Formula, Space group, Case, Theory, Remark, Result
potassium dititanate (K2Ti2O5), C2/m, -, r2SCAN+U, -, ΔEf -2.90 eV per atom
RbCs2SbO3, P2_13, temperature: 300, r²SCAN, -, "phonon thermal conductivity κph in the direction where it is highest, from the Boltzmann equation with r2SCAN at 300 K 0.57 W m⁻¹ K⁻¹; average lattice thermal conductivity κL at 300 K without isotope scattering (Boltzmann transport equation, r2SCAN) 0.57 W m⁻¹ K⁻¹; four-phonon scattering fraction for heat-carrying modes at 300 K from the Boltzmann transport equation with r2SCAN 12 %; cutoff MFP giving half of the total lattice thermal conductivity at 300 K by the BTE with the r2SCAN meta-GGA 16.2 nm"
ScY2NaS4, C2/m, -, PET-OMat-S (machine-learned potential), without LO-TO splitting, highest optical phonon frequency at Γ 284 cm⁻¹
RuKP, P4/nmm, -, r²SCAN, -, ΔEf -0.67 eV per atom
ZnHg2Cs2Po4, C222, -, r2SCAN+rVV10, -, incompressibility 19 GPa
NaOCN, P31, -, PBE, -, net magnetization 0.00 μB/atom
CuNi3LaSrP4, Pmm2, -, r²SCAN, -, incompressibility 48 GPa
cadmium(II) thiocyanate (Cd(SCN)2), C2/m, -, r2SCAN+D4, -, lowest optical phonon frequency at Γ 57 cm⁻¹; frequency of the highest optical mode at the Γ point (LO–TO splitting included) 2224 cm⁻¹
GaCuCr, P6_3/mmc, -, r²SCAN, -, incompressibility 117 GPa
Ti6ZnGe, P-6m2, -, r²SCAN, -, ΔEf -0.29 eV per atom
Cd2Ba, P6_3/mmc, -, r²SCAN, -, ΔEf -0.34 eV per atom
TiGe2N4, P-3m1, (0001) surface, r2SCAN+rVV10, -, valence band maximum below the vacuum level 6.42 eV